Computed values

crystal; space group; theory; result
Ba3MoO6; R-3; mBEEF; unit cell volume (hexagonal axes, 60 atoms) 1108 Å³
LiLaOS; P4/nmm; r²SCANh; unit cell volume (Z = 2) 140.6 Å³
Lu₆CoRhNi₄; I4/mmm; DFT (r2SCAN); "unit cell volume 426.9 Å³; number of formula units Z 2"
Fe₂AuO; Ima2; DFT (r2SCAN); unit cell volume (Z = 4) 214.1 Å³
Fe₃Ni₃Sb₄; P4/mmm; r²SCAN+rVV10; "unit cell volume (10 atoms) 167.1 Å³; volume per atom 16.71 Å³"
K2NbSbO6; Fm-3m; SevenNet-0 (machine-learned potential); "unit cell volume (40 atoms) 528.9 Å³; volume per atom 13.22 Å³"
CaZn₂O₃; P6₃mc; DFT-PBEsol; "unit cell volume 161.4 Å³; number of formula units Z 2"
Ti₂P₄Se; P-6m2; PET-MAD-S 1.6 (machine-learned potential); unit cell volume (Z = 1) 159.3 Å³